Simulation summary

Formula	Space group	Method	Result
BiHgSb	#11	r2SCAN+rVV10	states at Fermi level with spin-orbit coupling 0.23 per eV per atom
Nb3SnSe6	#193	r2SCAN	states at Fermi level with spin-orbit coupling 0.34 per eV per atom
CaSb2	#63	r2SCAN+rVV10	states at Fermi level with spin-orbit coupling 0.22 per eV per atom
Al8TaHf3	#160	r2SCAN	states at Fermi level with spin-orbit coupling 0.43 per eV per atom; cohesive energy with spin-orbit coupling 4.97 eV/atom